First-principles data

With HSE06, we obtain for Ba4Lu2O4(O2)3 [P-1] a unit cell volume (32 atoms) of 545.3 Å³ and a volume per atom of 17.04 Å³.
With PET-OMat-S (machine-learned potential), we obtain for aluminum antimonide (AlSb) a unit cell volume (8 atoms) of 241.8 Å³.
Calculations on ZrHfS$_{2}$Te$_{2}$ [#164] with r2SCAN+rVV10 yield a unit cell volume of 158.9 Å³ and a number of atoms in the cell of 6.
With r2SCAN, we obtain for RaSiO$_{3}$ [#15] a unit cell volume (60 atoms) of 1098 Å³.
With PBEsol, we obtain for Sn3O4 [Pbam] a unit cell volume of 221.6 Å³ and a number of atoms in the cell of 14.
Calculations on SrCd2As2 [P-3m1] with r2SCAN+rVV10 yield a unit cell volume (5 atoms) of 127.2 Å³ and a volume per atom of 25.43 Å³.
Calculations on BaHfS3 [Pm-3m] with PBEsol yield a unit cell volume of 121.5 Å³ and a number of atoms in the cell of 5.
Calculations on Ni2Se3 [R-3] with MACE-MPA-0 (machine-learned potential) yield a unit cell volume (hexagonal axes, 30 atoms) of 532.7 Å³ and a volume per atom of 17.76 Å³.
Calculations on tin telluride (Sn$_{5}$Te) [#12] with r2SCAN yield a unit cell volume of 331.3 Å³, a number of formula units Z of 2 and a volume per atom of 27.61 Å³.
With r2SCAN, we obtain for MnPdCu2 [P4/mmm] a unit cell volume of 52.88 Å³, a number of atoms in the cell of 4 and a volume per atom of 13.22 Å³.
With PET-OMat-S (machine-learned potential), we obtain for titanium oxide (TiO$_{2}$) [#227] a unit cell volume (Z = 8) of 595.1 Å³ and a volume per atom of 24.79 Å³.
With r2SCAN, we obtain for Ga$_{2}$In$_{3}$P$_{3}$As$_{2}$ [#160] a unit cell volume (hexagonal axes) of 736.9 Å³ and a number of formula units Z of 3.
With r2SCAN, we obtain for potassium yttrium nickel chloride (KYNiCl$_{6}$) [#149] a unit cell volume (Z = 1) of 255.8 Å³.
With optB86b-vdW, we obtain for Pt3Zn2Ga [Pmmm] a unit cell volume (Z = 2) of 174.1 Å³.
Calculations on KGe3VO9 [P-6c2] with PBE+U yield a unit cell volume of 423.4 Å³, a number of formula units Z of 2 and a volume per atom of 15.12 Å³.
With WC, we obtain for Ti$_{3}$Al$_{2}$ intermetallic [#166] a unit cell volume (hexagonal axes, 15 atoms) of 241.4 Å³.
Calculations on In$_{2}$CaGeO$_{6}$ [#148] with r2SCAN yield a unit cell volume (hexagonal axes) of 399.2 Å³ and a number of atoms in the cell of 30.
With r2SCAN, we obtain for CaAl2Si2As2 [R-3m] a unit cell volume (hexagonal axes, 21 atoms) of 466.6 Å³.
With r2SCAN, we obtain for potassium rubidium aluminum selenide (KRbAl$_{2}$Se$_{4}$) [#6] a unit cell volume of 273.2 Å³, a number of formula units Z of 1 and a volume per atom of 34.15 Å³.
With PET-OMat-S (machine-learned potential), we obtain for molybdenum tungsten nitride (Mo$_{3}$W$_{5}$N$_{8}$) [#8] a unit cell volume of 327.8 Å³ and a number of formula units Z of 2.
Calculations on tungstenite (WS$_{2}$) [#194] with GFN1-xTB (tight binding) (remark: doubtful: it relaxed to a cell whose proportions differ from the given one's by over 8%) yield a unit cell volume of 102.5 Å³ and a number of formula units Z of 2.
Calculations on titanium gallium antimonide (Ti$_{5}$GaSb$_{2}$) [#140] with r2SCAN yield a unit cell volume (Z = 4) of 563.5 Å³.
With HSE06, we obtain for barium palladium platinum hydride (Ba$_{2}$PdPtH$_{8}$) [#12] a unit cell volume of 345.2 Å³ and a number of atoms in the cell of 24.
Calculations on Na$_{4}$SrBi$_{2}$ intermetallic [#227] with HSE06+D3 yield a unit cell volume of 3255 Å³ and a number of atoms in the cell of 112.
Calculations on Hf3Ni2IrCu3Al3 [Imm2] with r2SCAN+rVV10 yield a unit cell volume of 345.8 Å³ and a number of atoms in the cell of 24.
Calculations on GeHfO3 [P4mm] with PBEsol (remark: doubtful: two programs disagree under PBEsol) yield a unit cell volume (5 atoms) of 67.24 Å³.
Calculations on rutile-type CaBr$_{2}$ with PBEsol yield a unit cell volume (6 atoms) of 196.1 Å³ and a volume per atom of 32.69 Å³.
With RPBE, we obtain for Ba3NBi [P63/mmc] a unit cell volume of 373.1 Å³ and a number of formula units Z of 2.
Calculations on ruthenium sulfide (RuS$_{2}$) [#58] with PBE yield a unit cell volume (Z = 2) of 93.33 Å³.
Calculations on chalcopyrite CuAlS2 [I-42d] with BLYP yield a unit cell volume (16 atoms) of 315.8 Å³ and a volume per atom of 19.74 Å³.
Calculations on NbSe2 [Fd-3m] with r2SCAN yield a unit cell volume (Z = 16) of 1083 Å³.
With PET-OMat-S (machine-learned potential), we obtain for tin hafnium oxide (SnHfO$_{4}$) [#109] a unit cell volume (24 atoms) of 304.6 Å³ and a volume per atom of 12.69 Å³.